Q: What does MACE-MPA-0+D3(BJ) (machine-learned potential) give for a 2D sheet of HfSn₄S₁₀ [C2/m, No. 12] (1 layer)?
A: The cleavage energy is 0.39 J m⁻².

Q: What does vdW-DF-cx give for a 2D sheet of HfTaSe₄ [P2/m, No. 10] (3 layers)?
A: The cleavage energy is 0.40 J m⁻².

Q: What does r2SCAN give for Li6NiZn2Ge3 [Imm2]?
A: The smallest principal plasma frequency ħω_p is 4.29 eV, the integrated solar absorptance A_sol of an optically flat surface is 47 %, the −Re(ε)/Im(ε) at a wavelength of 555 nm is 0.00, the reflectance (555 nm) is 33 %, the T_vis (daylight, 10 nm thick film) is 46 % and the ΔR between polarizations at 555 nm is 5 points.

Q: What does r2SCAN+D4 give for AgCuWSe₄ [I222, No. 23]?
A: The formation energy from the elements is -0.32 eV atom⁻¹.

Q: What does r2SCAN give for cesium tetraperoxotantalate (Cs₃Ta(O₂)₄) [I4̄2m, No. 121]?
A: The total (electronic + ionic) dielectric constant is 8.0.

Q: What does r2SCAN give for SrCd [Pm-3m]?
A: The crystal density is 5.03 g cm⁻³, the ΔE vs. competing phases is -28 meV/atom, the E_coh is 1.77 eV atom⁻¹ and the DOS(EF) is 0.69 per eV per atom.

Task: estimate the PBEsol result for vacancy-ordered double perovskite Cs2SnCl6 [Fm-3m] (+1% biaxial strain in the (001) plane).
Answer: lowest q = 0 optical phonon frequency ν_opt (minus sign if imaginary) 43.37 cm-1

Q: What does r2SCAN+rVV10 give for RbK2PtGe4 [Pmmn] (wavelength: 633, thickness: 10)?
A: The smallest principal plasma frequency ħω_p is 0.29 eV, the second-highest principal plasma energy divided by the highest is 0.24, the transparency bandwidth above the lowest plasmon energy is 0.00 eV, the reflectance (633 nm) is 39 %, the −Re(ε)/Im(ε) at a wavelength of 633 nm is 0.00 and the CIE L* is 67.

Q: What does r2SCAN give for GaSiBr₃ [P2₁/m, No. 11]?
A: The crystal density is 3.52 g cm⁻³, the ΔE vs. competing phases is 50 meV/atom and the E_coh is 3.00 eV atom⁻¹.

Task: estimate the r2SCAN+rVV10 result for MnNiGeSb [P3m1, No. 156].
Answer: maximum atomic magnetic moment μ_max 3.71 Bohr magnetons, μ0M 0.00 T, Fermi-level spin polarization magnitude 0.0 % and magnetic energy difference ΔE = E_other − EFM (lowest-energy other order) -52 meV per magnetic atom

Q: What does r2SCAN give for NdIrSi [I4₁md, No. 109] (remark: 4f moments left out)?
A: The net magnetic moment μ is 0.00 μ_B/atom.

Q: What does r2SCAN, Reuss's bound at 300 K give for CaHSeI [Ima2, No. 46]?
A: The bulk modulus in the Reuss approximation at T = 300 K from the r2SCAN meta-GGA is 11.4 GPa.